DFT results

HSE06 gives tarbuttite (HO5PZn2) a calculated least direct gap of 5.46 eV and a calculated band gap with spin-orbit coupling of 5.38 eV. HSE06 gives C17H10BrNO4 [P2_1] a calculated least direct gap of 3.57 eV and a calculated band gap with spin-orbit coupling of 3.49 eV. HSE06 gives C22H18Cu4I4N4S2 [P-1] a calculated least direct gap of 2.24 eV, a calculated band gap with spin-orbit coupling of 2.08 eV and a calculated least direct gap with spin-orbit coupling of 2.16 eV. HSE06 predicts that NaAlSiO4 [Pca21] has a calculated least direct gap of 6.52 eV and a calculated band gap with spin-orbit coupling of 6.52 eV. HSE06 gives rubidium silver scandium telluride (RbAg2Sc3Te6) [C2/m] a calculated least direct gap of 1.42 eV. HSE06 predicts that Ba5Cr2O7 [Immm] has a calculated least direct gap of 1.95 eV. HSE06+D3 predicts that (SF3)(BF4) [P21/m] has a calculated least direct gap of 7.55 eV, a density of 2.40 g/cm³ and an energy above competing phases of -14 meV/atom. HSE06 gives (C6H10N2)(ClO4)2 [P-1] a calculated least direct gap of 5.72 eV and a calculated band gap with spin-orbit coupling of 5.72 eV. HSE06 predicts that NpNbO4 [C2/c] has a calculated least direct gap of 1.76 eV. HSE06 predicts that Ba2SiO4 [P21/m] has a calculated least direct gap of 6.16 eV and a calculated band gap with spin-orbit coupling of 6.13 eV. HSE06 gives cesium uranium oxide (Cs2U2O7) [C2/m] a calculated least direct gap of 3.52 eV, a calculated band gap with spin-orbit coupling of 2.96 eV and a calculated least direct gap with spin-orbit coupling of 2.96 eV. HSE06 gives MnNiO8Se2 [P-3m1] a calculated least direct gap of 4.13 eV.